| Crystal | Symmetry | System | Method | Result |
|---|---|---|---|---|
| C15 ThRu2 | - | (100) surface, outermost layer Th, subsurface 2 Ru and, on the other side, outermost layer 2 Ru, subsurface Th | r²SCAN | average surface energy 1.91 J/m^2; directionally averaged mean tensile surface stress f 2.3 N/m |
| hexagonal HfCo3B2 | P6/mmm, No. 191 | (0001) surface, outermost layer HfB2, subsurface 3 Co and, on the other side, outermost layer 3 Co, subsurface HfB2 | r²SCAN | average surface energy 3.74 J/m^2; directionally averaged mean tensile surface stress f 2.6 N/m |
| rhombohedral BiInSe2 | R3m, No. 160 | (01-12) surface, outermost layer half a layer of In, subsurface Se | r²SCAN+rVV10 | average surface energy 0.44 J/m^2; lowest empty surface level below the bottom of the conduction band 0.40 eV; directionally averaged mean tensile surface stress f 0.3 N/m |
| tetragonal CuAgZn2 | P4/mmm, No. 123 | (001) surface, outermost layer Ag, subsurface Zn and, on the other side, outermost layer Zn, subsurface Cu | r²SCAN | average surface energy 1.15 J/m^2; directionally averaged mean tensile surface stress f 1.7 N/m |
| Cd4ZnTe5 | R3m | (01-120) surface, ending in Cd4ZnTe5 over Cd4ZnTe5 | r²SCAN+rVV10 | average surface energy 0.37 J/m^2; directionally averaged mean tensile surface stress f 0.3 N/m |
| cubic Mg3MnNi2 | Fd-3m, No. 227 | (110) surface, outermost layer half a layer of Ni, subsurface 2 Mg and, on the other side, outermost layer half a layer of Ni, subsurface Mg2MnNi2 | r²SCAN | average surface energy 1.38 J/m^2; directionally averaged mean tensile surface stress f 0.6 N/m |
| hexagonal niobium monosulfide | P-6m2, No. 187 | (21-31) surface, outermost layer Nb, subsurface S and, on the other side, outermost layer S, subsurface Nb | r²SCAN | average surface energy 1.08 J/m^2; directionally averaged mean tensile surface stress f 1.4 N/m |
| orthorhombic Y3Cu4Si4 | Immm, No. 71 | (001) surface, outermost layer half a layer of Y, subsurface 2 Cu and, on the other side, outermost layer half a layer of Y, subsurface YSi2 | r²SCAN | average surface energy 1.62 J/m^2; directionally averaged mean tensile surface stress f 1.0 N/m |
| hexagonal TmCo4B | P6/mmm, No. 191 | (0001) surface, outermost layer TmCo2, subsurface 3 Co and, on the other side, outermost layer 3 Co, subsurface TmB2 | r²SCAN | average surface energy 2.25 J/m^2; directionally averaged mean tensile surface stress f 0.6 N/m |
| orthorhombic ordered Ba0.25Sr0.75O | Cmmm, No. 65 | (010) surface, outermost layer BaSrO2, subsurface Sr2O2 and, on the other side, outermost layer Sr2O2, subsurface BaSrO2 | r²SCAN | average surface energy 0.53 J/m^2; directionally averaged mean tensile surface stress f 1.7 N/m |
| hexagonal ErPtSn | P-62m, No. 189 | (0001) surface, outermost layer Pt2Sn3, subsurface Er3Pt and, on the other side, outermost layer Er3Pt, subsurface Pt2Sn3 | r²SCAN | average surface energy 1.53 J/m^2; directionally averaged mean tensile surface stress f 0.8 N/m |
| rhombohedral CaBi2PdO6 | R3, No. 146 | (10-14) surface, outermost layer O, subsurface 2 O and, on the other side, outermost layer O, subsurface O, O and 2 Bi | r²SCAN | average surface energy 0.86 J/m^2; lowest empty surface level below the bottom of the conduction band 1.03 eV; directionally averaged mean tensile surface stress f 0.6 N/m |
| monoclinic Be2Sn2As3P | C2, No. 5 | (11-1) surface, outermost layer P, subsurface BeSn and, on the other side, outermost layer As, subsurface Be | r²SCAN | average surface energy 0.88 J/m^2; lowest empty surface level below the bottom of the conduction band 0.45 eV; directionally averaged mean tensile surface stress f 0.5 N/m |
| zinc-blende mercuric telluride | - | (111) surface, outermost layer Te, subsurface Hg and, on the other side, outermost layer Hg, subsurface Te | r²SCAN+rVV10 | average surface energy 0.58 J/m^2; directionally averaged mean tensile surface stress f -0.7 N/m |
| Co2ZnGa | I4/mmm | (101) surface, ending in half a plane of Co over Ga and, on the other side, ending in half a plane of Co over Zn | r²SCAN | average surface energy 2.00 J/m^2; directionally averaged mean tensile surface stress f 1.9 N/m |
| CaCl2·6H2O | P321 | (10-11) surface, ending in H over HO2 and, on the other side, ending in H over H, O and H | r²SCAN+rVV10 | average surface energy 0.25 J/m^2; directionally averaged mean tensile surface stress f 0.3 N/m |
| orthorhombic ordered Mg0.75Hg0.25Se | Pmn21, No. 31 | (100) surface, outermost layer MgHgSe2, subsurface Mg2Se2 and, on the other side, outermost layer Mg2Se2, subsurface MgHgSe2 | r²SCAN+rVV10 | average surface energy 0.51 J/m^2; directionally averaged mean tensile surface stress f 0.3 N/m |
| YFe4Ge2 | P42/mnm | (110) surface, ending in 2 Fe over Fe2Ge and, on the other side, ending in Y2Ge2 over 2 Fe | r²SCAN | average surface energy 1.64 J/m^2; directionally averaged mean tensile surface stress f 0.9 N/m |
| monoclinic dicopper oxide | P21/m, No. 11 | (11-1) surface, outermost layer half a layer of O, subsurface 2 Cu | r²SCAN | average surface energy 0.55 J/m^2; directionally averaged mean tensile surface stress f 0.3 N/m |
| monoclinic ordered AuIn0.5Ga0.5 | P21/m, No. 11 | (001) surface, outermost layer Ga, subsurface Au and, on the other side, outermost layer In, subsurface Au | r²SCAN | average surface energy 0.75 J/m^2; directionally averaged mean tensile surface stress f -0.3 N/m |
| tetragonal MgPd4Cu3 | P4/mmm, No. 123 | (101) surface, outermost layer MgCu, subsurface 2 Pd and, on the other side, outermost layer 2 Pd, subsurface 2 Cu | r²SCAN | average surface energy 1.83 J/m^2; directionally averaged mean tensile surface stress f 1.6 N/m |
| hexagonal SmAgSi | P-62m, No. 189 | (11-21) surface, outermost layer 2 Si, subsurface 2 Sm and, on the other side, outermost layer AgSi, subsurface Sm | r²SCAN | average surface energy 1.21 J/m^2; directionally averaged mean tensile surface stress f 1.0 N/m |
| rhombohedral Zr6CN3 | R3, No. 146 | (01-12) surface, outermost layer 2 Zr, subsurface 2 N and, on the other side, outermost layer 2 Zr, subsurface CN | r²SCAN | average surface energy 1.96 J/m^2; directionally averaged mean tensile surface stress f 1.9 N/m |
| cubic ScTiRu2 | Fm-3m, No. 225 | (111) surface, outermost layer Ru, subsurface Ti and, on the other side, outermost layer Sc, subsurface Ru | r²SCAN | average surface energy 2.58 J/m^2; directionally averaged mean tensile surface stress f 3.2 N/m |
| orthorhombic Zr5Pd9P7 | Amm2, No. 38 | (010) surface, outermost layer Pd, subsurface P and, on the other side, outermost layer Zr, subsurface P | r²SCAN | average surface energy 1.64 J/m^2; directionally averaged mean tensile surface stress f 1.3 N/m |
| tetragonal Sc2MnRh5B2 | P4/mbm, No. 127 | (100) surface, outermost layer MnRh, subsurface Rh and, on the other side, outermost layer Rh, subsurface B | r²SCAN | average surface energy 2.27 J/m^2; directionally averaged mean tensile surface stress f 1.8 N/m |
| La2Zn2O5 | Pnma | (010) surface, ending in half a plane of O over Zn and, on the other side, ending in half a plane of O over La | r²SCAN | average surface energy 1.19 J/m^2; lowest empty surface level below the bottom of the conduction band 0.65 eV; directionally averaged mean tensile surface stress f 0.8 N/m |
| double perovskite Sr2AlTaO6 | Fm-3m | (100) surface, ending in AlTaO4 over Sr2O2 and, on the other side, ending in Sr2O2 over AlTaO4 | r²SCAN | average surface energy 1.43 J/m^2; energy of occupied surface states above the valence band maximum 0.88 eV; directionally averaged mean tensile surface stress f 3.0 N/m |
| Heusler Co2NbGa | - | (111) surface, outermost layer Nb, subsurface Co and, on the other side, outermost layer Co, subsurface Ga | r²SCAN | average surface energy 2.81 J/m^2; directionally averaged mean tensile surface stress f 3.5 N/m |
| monoclinic AgInAl4Te8 | C2, No. 5 | (001) surface, outermost layer Te, subsurface AgAl and, on the other side, outermost layer Te, subsurface Al, Te, Te and InAl | r²SCAN+rVV10 | average surface energy 0.50 J/m^2; directionally averaged mean tensile surface stress f 0.2 N/m |
| BaSrTi2O6 | I4mm | (110) surface, ending in BaSrO2 over Ti2O4 and, on the other side, ending in Ti2O4 over BaSrO2 | r²SCAN | average surface energy 1.16 J/m^2; energy of occupied surface states above the valence band maximum 0.87 eV; directionally averaged mean tensile surface stress f 1.9 N/m |
| cubic HfNiCuIn | F-43m, No. 216 | (111) surface, outermost layer In, subsurface Ni and, on the other side, outermost layer Cu, subsurface Hf | r²SCAN | average surface energy 1.87 J/m^2; directionally averaged mean tensile surface stress f 1.6 N/m |